Simulation summary

half-Heusler ScPtSb, p-type carriers | HSE06+SOC | highest power factor over relaxation time (300 K): 4.9 ×10¹⁰ W/(m K² s) | highest power factor over relaxation time (600 K): 14 ×10¹⁰ W/(m K² s) | highest power factor over relaxation time (900 K): 27 ×10¹⁰ W/(m K² s)
tetragonal SrCa4Te5 (space group I4/mmm), p-type carriers | HSE06+SOC | highest power factor over relaxation time (300 K): 4.9 ×10¹⁰ W/(m K² s) | highest power factor over relaxation time (600 K): 12 ×10¹⁰ W/(m K² s) | highest power factor over relaxation time (900 K): 20 ×10¹⁰ W/(m K² s)
monoclinic K2MoO4 (space group C2/m), p-type carriers | HSE06+SOC | highest power factor over relaxation time (300 K): 5.5 ×10¹⁰ W/(m K² s) | highest power factor over relaxation time (600 K): 8.3 ×10¹⁰ W/(m K² s) | highest power factor over relaxation time (900 K): 9.7 ×10¹⁰ W/(m K² s)
monoclinic Li2NiO3 (space group C2/m), p-type carriers | r2SCAN+U+SOC | highest power factor over relaxation time (300 K): 12 ×10¹⁰ W/(m K² s) | highest power factor over relaxation time (600 K): 22 ×10¹⁰ W/(m K² s) | highest power factor over relaxation time (900 K): 25 ×10¹⁰ W/(m K² s)
rhombohedral Mg4Se3S (space group R3m), p-type carriers | HSE06+SOC | highest power factor over relaxation time (300 K): 6.4 ×10¹⁰ W/(m K² s) | highest power factor over relaxation time (600 K): 19 ×10¹⁰ W/(m K² s) | highest power factor over relaxation time (900 K): 36 ×10¹⁰ W/(m K² s)
trigonal Ag3O (space group P-31m), p-type carriers | HSE06+SOC | highest power factor over relaxation time (with a coefficient of at least 100 microvolt per K, 300 K): 11 ×10¹⁰ W/(m K² s)
orthorhombic CdZnSe2 (space group Pmn21), p-type carriers | HSE06+SOC | highest power factor over relaxation time (with a coefficient of at least 100 microvolt per K, 300 K): 4.1 ×10¹⁰ W/(m K² s)
CuHg2GaTe4 (space group I-42m), holes | r2SCAN+SOC (remark: The undoped crystal's own electrons and holes change the coefficient by 10 μV/K or more up to 10¹⁹ per cm³ at 300 K, up to 10¹⁹ at 600 K and up to 10²⁰ at 900 K, and the second set's often at heavier doping and lower temperature too. Those values, of which some even have their sign reversed, hang on the gap, and on giving electrons and holes the same relaxation time. r2SCAN usually makes a gap too narrow) | highest power factor over relaxation time (300 K): 4.5 ×10¹⁰ W/(m K² s) | highest power factor over relaxation time (600 K): 14 ×10¹⁰ W/(m K² s) | highest power factor over relaxation time (900 K): 28 ×10¹⁰ W/(m K² s)
trigonal SrZrWO6 (space group P-31c), p-type carriers | HSE06+SOC | highest power factor over relaxation time (300 K): 14 ×10¹⁰ W/(m K² s) | highest power factor over relaxation time (600 K): 18 ×10¹⁰ W/(m K² s) | highest power factor over relaxation time (900 K): 18 ×10¹⁰ W/(m K² s)
orthorhombic Sr2Ta2O7 (space group Cmc21), n-type carriers | HSE06+SOC | highest power factor over relaxation time (300 K): 4.5 ×10¹⁰ W/(m K² s) | highest power factor over relaxation time (600 K): 9.7 ×10¹⁰ W/(m K² s) | highest power factor over relaxation time (900 K): 18 ×10¹⁰ W/(m K² s)
orthorhombic SrGeOSe2 (space group P212121), n-type carriers | HSE06+SOC | highest power factor over relaxation time (with a coefficient of at least 100 microvolt per K, 300 K): 2.2 ×10¹⁰ W/(m K² s) | highest power factor over relaxation time (with a coefficient of at least 100 microvolt per K, 600 K): 5.6 ×10¹⁰ W/(m K² s)
trigonal CaCu2S2 (space group P-3m1), p-type carriers | r2SCAN+SOC | highest power factor over relaxation time (with a coefficient of at least 100 microvolt per K, 300 K): 15 ×10¹⁰ W/(m K² s)